First-principles data

r²SCAN+rVV10 run on Cr1 In1 Se3 [Pnma, #62], at 600 K finished: median group velocity of heat-carrying phonons along the direction of lowest thermal conductivity = 1.3 km s⁻¹, κ-weighted median phonon lifetime for transport along the least conductive direction = 37 ps
r²SCAN+rVV10 run on Er(0001) on a RuAl₂(001) substrate finished: closest atomic contact across the interface = 2.75 angstrom, interfacial dipole shift = -1.15 eV
DFT (r2SCAN) run on In3 La3 Pd2 [C2/m, #12] finished: interband contribution to ε_2 at 0.5 eV = 83, interband contribution to ε_2 at 0.75 eV = 48, interband contribution to ε_2 at 1 eV = 32, interband contribution to ε_2 at 1.25 eV = 27, interband contribution to ε_2 at 1.5 eV = 24, interband contribution to ε_2 at 2 eV = 19
r²SCAN+rVV10 run on Fm-3m Pt(111) on P-3m1 SiTe2(0001) finished: work of interfacial separation = 1.99 J m-2, closest atomic contact across the interface = 2.52 angstrom, Φ(Pt) − Φ(SiTe₂) = 0.811 eV
DFT (r2SCAN) run on Cu1 Pd4 Si3 Sr2 [P-4m2, #115] finished: number of electrons in occupied 4d states per Pd atom = 9.4, E_F-referenced center of mass of the occupied Pd 4d partial DOS = -3.71 eV, number of electrons in occupied 3d states per Cu atom = 9.8, E_F-referenced center of mass of the occupied Cu 3d partial DOS = -2.54 eV, number of electrons in occupied 3p states per Si atom = 3.1, E_F-referenced center of mass of the occupied Si 3p partial DOS = -3.09 eV
r²SCAN+rVV10 run on Pmc21 InGaN2(010) [wurtzite (10-10)] on R-3 MnTiO3(01-12) finished: work of interfacial separation = 1.41 J m-2, closest atomic contact across the interface = 1.88 angstrom, interfacial dipole shift = 0.24 eV
DFT (r2SCAN) run on CoMn3N4 [I-42m] finished: free-carrier plasma energy without interband screening = 2.55 eV, minimum unscreened plasma energy over polarizations = 2.44 eV, ħω of the lowest plasmon = 9.82 eV, total solar absorptance of an opaque surface = 47 %, visible transmittance T_vis at a film thickness of 10 nm = 29 %, bandwidth of hyperbolic dispersion = 0.00 eV
r²SCAN+U+rVV10 run on Au2 Br6 Mn1 [C2/c, #15] finished: principal component of the electric field gradient at the manganese site = 6.39 ×10²¹ V/m², EFG asymmetry (Mn) = 0.07, absolute value of eQV_zz/h at the manganese nucleus = 51.0 MHz, max. NQR freq. (Mn) = 15.3 MHz
DFT (r2SCAN) run on Al1 Ga2 Ti6 [P-62m, #189] finished: distance between the nearest titanium and aluminum atoms = 2.63 angstrom, distance between the nearest titanium and gallium atoms = 2.65 angstrom
DFT (r2SCAN) run on Na1 Se2 Ti1 [R-3m, #166] finished: volume-normalized absorption cross section of a small nanosphere in water (400–700 nm) = 6.1 μm²/μm³, volume-normalized absorption cross section of a small nanosphere in water (700–1350 nm) = 8.5 μm²/μm³
DFT (r2SCAN) run on Mg1 Na2 S4 Zr1 [P2/m, #10] finished: number of electrons in occupied 4d states per Zr atom = 2.5, number of electrons in occupied 3p states per S atom = 5.1, occupied S 3p band center relative to the valence band maximum = -1.93 eV
r²SCAN+D3(BJ) run on C₆H₁₂N₂PdS₄ [P-1, #2], -3% biaxial strain in the (100) plane, other dimensions held finished: calculated energy band gap = 2.30 eV